First-principles data

hexagonal Pb4InLi3Na8 in #187 | PET-MAD-S 1.6 (machine-learned potential) | volume of the conventional unit cell 457.6 Å³ | number of atoms in the cell 16 | volume per atom 28.60 Å³
monoclinic osmium digermanide in #12 | PET-MAD (a learned potential that was trained on r²SCAN), at its own relaxed structure and not DFT's | volume of the conventional unit cell (Z = 4) 188.9 Å³
TeSeBr in Cmcm | r²SCAN+rVV10 | volume of the conventional unit cell (12 atoms) 372.2 Å³
tetragonal AuMgSrSi2 in #119 | MACE-MPA-0 (machine-learned potential) | volume of the conventional unit cell (10 atoms) 207.7 Å³
triclinic Cr3Tl2F9 in #1 | r²SCAN+U | volume of the conventional unit cell (14 atoms) 210.4 Å³
Pt15Sn14S18 in R3 | DFT (r2SCAN) | volume of the conventional unit cell (hexagonal axes, Z = 3) 2788 Å³
triclinic TaO4Cl in #1 | r²SCAN+rVV10 | volume of the conventional unit cell (6 atoms) 87.54 Å³ | volume per atom 14.59 Å³
cubic TaK2Br6 in #225 | DFT (LDA) | volume of the conventional unit cell 1008 Å³ | number of atoms in the cell 36